Simulation summary

Formula	Symmetry	Theory	Result
C11b HfPd2	-	r²SCAN	worst-axis resistivity scaling figure of merit ρ_0 × λ 15.2 ×10⁻¹⁶ Ω m²
La3RhGa2	Pnma	r²SCAN	worst-axis resistivity scaling figure of merit ρ_0 × λ 68.2 ×10⁻¹⁶ Ω m²
TiTaNbMo	Imm2	r²SCAN	worst-axis resistivity scaling figure of merit ρ_0 × λ 12.8 ×10⁻¹⁶ Ω m²
orthorhombic Ti2IrZn	Cmcm, no. 63	r²SCAN	worst-axis resistivity scaling figure of merit ρ_0 × λ 23.5 ×10⁻¹⁶ Ω m²
Sc12In3Ga	P4/mmm	r²SCAN	worst-axis resistivity scaling figure of merit ρ_0 × λ 29.1 ×10⁻¹⁶ Ω m²; spin polarization of the current 35 %
rhombohedral Ti4Ni3Zn	R-3m, no. 166	r²SCAN	worst-axis resistivity scaling figure of merit ρ_0 × λ 20.5 ×10⁻¹⁶ Ω m²
monoclinic VWMo	C2/m, no. 12	r²SCAN	worst-axis resistivity scaling figure of merit ρ_0 × λ 8.84 ×10⁻¹⁶ Ω m²
hexagonal LuScIn	P63/mmc, no. 194	r²SCAN	worst-axis resistivity scaling figure of merit ρ_0 × λ 21.9 ×10⁻¹⁶ Ω m²; spin polarization of the current 24 %
trigonal Y2ZrZn3	P-3m1, no. 164	r²SCAN	worst-axis resistivity scaling figure of merit ρ_0 × λ 26.6 ×10⁻¹⁶ Ω m²
Sc2PtAuGe2	P3m1	r²SCAN	worst-axis resistivity scaling figure of merit ρ_0 × λ 26.2 ×10⁻¹⁶ Ω m²
La2RhCuAu	P21/m	r²SCAN	worst-axis resistivity scaling figure of merit ρ_0 × λ 22.4 ×10⁻¹⁶ Ω m²
monoclinic Ba8IrAgAu2	P2/m, no. 10	r²SCAN	worst-axis resistivity scaling figure of merit ρ_0 × λ 53.7 ×10⁻¹⁶ Ω m²
rhombohedral YRh2Ir	R-3m, no. 166	r²SCAN	worst-axis resistivity scaling figure of merit ρ_0 × λ 14.3 ×10⁻¹⁶ Ω m²
rhombohedral Ta2Be17	R-3m, no. 166	r²SCAN	worst-axis resistivity scaling figure of merit ρ_0 × λ 16.7 ×10⁻¹⁶ Ω m²
MnCoGe	Pnma	r²SCAN	worst-axis resistivity scaling figure of merit ρ_0 × λ 43.4 ×10⁻¹⁶ Ω m²; spin polarization of the current 98 %
SrNi2Sb2	P4/nmm	r²SCAN	worst-axis resistivity scaling figure of merit ρ_0 × λ 31.5 ×10⁻¹⁶ Ω m²
BaSr9Ca2	P4/mmm	r²SCAN	worst-axis resistivity scaling figure of merit ρ_0 × λ 47.5 ×10⁻¹⁶ Ω m²; spin polarization of the current 17 %
Ba2CuAg	Amm2	r²SCAN	worst-axis resistivity scaling figure of merit ρ_0 × λ 28.9 ×10⁻¹⁶ Ω m²
Bi3AsTe2	C2/c	r2SCAN+rVV10	worst-axis resistivity scaling figure of merit ρ_0 × λ 24.3 ×10⁻¹⁶ Ω m²
monoclinic La6PdAu2C	P21/c, no. 14	r²SCAN	worst-axis resistivity scaling figure of merit ρ_0 × λ 38.6 ×10⁻¹⁶ Ω m²
monoclinic Zr2PtSi2	C2/m, no. 12	r²SCAN	worst-axis resistivity scaling figure of merit ρ_0 × λ 25.1 ×10⁻¹⁶ Ω m²
Y3Zn4Si2	C2/m	r²SCAN	worst-axis resistivity scaling figure of merit ρ_0 × λ 46.3 ×10⁻¹⁶ Ω m²
Mg3PtIn3Ge2	P-62m	r²SCAN	worst-axis resistivity scaling figure of merit ρ_0 × λ 42.8 ×10⁻¹⁶ Ω m²
monoclinic Au2PoS	Cm, no. 8	r2SCAN+rVV10	worst-axis resistivity scaling figure of merit ρ_0 × λ 158 ×10⁻¹⁶ Ω m²
Cu4Ga3	R-3	r²SCAN	worst-axis resistivity scaling figure of merit ρ_0 × λ 11.9 ×10⁻¹⁶ Ω m²
monoclinic Sc2Zr	C2/c, no. 15	r²SCAN	worst-axis resistivity scaling figure of merit ρ_0 × λ 34.5 ×10⁻¹⁶ Ω m²
tetragonal Sc4Cu3Al	P4/mmm, no. 123	r²SCAN	worst-axis resistivity scaling figure of merit ρ_0 × λ 16.1 ×10⁻¹⁶ Ω m²
WTcIr2	Cmcm	r²SCAN	worst-axis resistivity scaling figure of merit ρ_0 × λ 13.3 ×10⁻¹⁶ Ω m²
triclinic In3GaSn3	P-1, no. 2	r²SCAN	worst-axis resistivity scaling figure of merit ρ_0 × λ 12.7 ×10⁻¹⁶ Ω m²
hexagonal Zr3NiAu2Al3	P-62m, no. 189	r²SCAN	worst-axis resistivity scaling figure of merit ρ_0 × λ 60.2 ×10⁻¹⁶ Ω m²
orthorhombic LaNiSn	Pnma, no. 62	r²SCAN	worst-axis resistivity scaling figure of merit ρ_0 × λ 31.8 ×10⁻¹⁶ Ω m²
hexagonal Ba4NiRh2Zn	P-6m2, no. 187	r2SCAN+rVV10	worst-axis resistivity scaling figure of merit ρ_0 × λ 688 ×10⁻¹⁶ Ω m²